First-principles data

compound	space group	functional	result
Ti₃C₂N	Immm, No. 71	r2SCAN	Ti 3d PDOS at EF (states/eV/Ti atom) 0.38; C 2p PDOS at EF (states/eV/C atom) 0.11; N 2p PDOS at EF (states/eV/N atom) 0.098
Rb3AsSe16	Fd-3	r²SCAN+rVV10	number of 4p electrons per rubidium atom in filled states 6.0; normalized first moment of the occupied Rb 4p projected density of states about the VBM -10.39 eV; number of 4s electrons per arsenic atom in filled states 1.5; normalized first moment of the occupied As 4s projected density of states about the VBM -12.26 eV; number of 4p electrons per arsenic atom in filled states 3.0; number of 4p electrons per selenium atom in filled states 4.2